DFT results

When BTe (space group Fmm2, No. 42) is calculated with HSE06+BSE, the median optical transition energy is 4.679 eV.